Computed values

With MS0, we obtain for In6ScY in P4/mmm a unit cell volume of 190.5 Å³ and a number of formula units Z of 1.

Calculations on Al3GaN4 in C2/m with r²SCAN yield a unit cell volume of 136.3 Å³ and a number of formula units Z of 2.

With PET-OMat-S (machine-learned potential), we obtain for Si5C3Ge2 in R3m a unit cell volume (hexagonal axes, 30 atoms) of 416.4 Å³.

Calculations on AuLi2Sb in F-43m with PET-MAD-S 1.6 (machine-learned potential) yield a unit cell volume of 280.5 Å³, a number of atoms in the cell of 16 and a volume per atom of 17.53 Å³.

Calculations on CaF2-type CoSi2 with GFN1-xTB (tight binding) yield a unit cell volume (Z = 4) of 164.2 Å³ and a volume per atom of 13.68 Å³.

With OFR2, we obtain for CaSr3Se8 in P2 a unit cell volume of 329.3 Å³, a number of atoms in the cell of 12 and a volume per atom of 27.44 Å³.

Calculations on ScSbO4 in P-4m2 with GGA-PBEsol yield a unit cell volume of 64.56 Å³ and a number of atoms in the cell of 6.

With r²SCAN, we obtain for Cu2Rh3 in R-3m a unit cell volume (hexagonal axes) of 194.8 Å³ and a number of atoms in the cell of 15.

Calculations on NbZr5C2N4 in P-6m2 with r²SCAN yield a unit cell volume (Z = 1) of 145.5 Å³.

With GGA-PBEsol, we obtain for chalcopyrite GaAgS2 a unit cell volume (16 atoms) of 335.3 Å³.

With GGA-PBE, we obtain for Cu3Dy3Sb4 in I-43d a unit cell volume (Z = 4) of 881.2 Å³.

Calculations on ZrSi in F-43m with GGA-PBEsol yield a unit cell volume (8 atoms) of 217.6 Å³ and a volume per atom of 27.20 Å³.

With GGA-PBEsol, we obtain for HgZn3S4 in Cmmm a unit cell volume (16 atoms) of 273.6 Å³.

Calculations on BeCo2Si in P2_1 with r²SCAN yield a unit cell volume (Z = 2) of 78.80 Å³.

With MACE-MPA-0 (machine-learned potential), we obtain for Co4Ni3Ga in I4/mmm a unit cell volume (Z = 2) of 180.4 Å³.

With r²SCAN, we obtain for RhFeSi2 in P2_1 a unit cell volume (Z = 2) of 97.12 Å³.